{"compound": "tetragonal TaPd6Ag", "space_group": "P4/mmm, #123", "method": "DFT-r2SCAN", "atomic volume [Å³ per atom]": 15.3}
{"compound": "Cr3MnGa2", "space_group": "P4mm", "method": "vdW-DF2", "minimum optical phonon frequency ω_min at the Γ point (imaginary modes negative) [cm⁻¹]": 119.0}
{"compound": "TiWN", "space_group": "I41md", "system": "(110) surface, 4.5 Å film", "method": "DFT-r2SCAN", "work function [eV]": 3.74}
{"compound": "hexagonal Sc3Pd5Ag", "space_group": "P63/mcm, #193", "method": "DFT-r2SCAN", "atomic volume [Å³ per atom]": 16.9}